DFT results

Q: What does DFT (PBEsol) give for tetragonal In4GeSb2Te (space group I-42m, no. 121)?
A: The frequency of the lowest Γ-point optical mode (negative values denote imaginary frequencies) is 36.42 cm^-1.

Task: estimate the DFT (r2SCAN) result for monoclinic Ca2In3GaTe8 (space group Pm, no. 6) ((010) biaxial strain, ε = +2.4%).
Answer: frequency of the lowest Γ-point optical mode (negative values denote imaginary frequencies) 18.50 cm^-1

Q: What does DFT (r2SCAN) give for BaAuGe2 (space group Cmcm)?
A: The cell volume per atom is 24.8 A^3/atom.

Q: What does r²SCAN+SOC give for monoclinic BaAuScSe3 (space group P21/m, no. 11) (remark: The undoped crystal's own electrons and holes change the coefficient by 10 μV/K or more up to 10¹⁹ per cm³ at 600 K and up to 10²⁰ at 900 K, and the second set's often at heavier doping and lower temperature too. Those values, of which some even have their sign reversed, hang on the gap, and on giving electrons and holes the same relaxation time. r2SCAN usually makes a gap too narrow. HSE06 gives these bands a gap of 0.87 eV)?
A: The S (undoped, third-best conducting axis, 300 K) is 378 uV/K, the S (undoped, third-best conducting axis, 600 K) is 260 uV/K and the S (undoped, third-best conducting axis, 900 K) is 153 uV/K.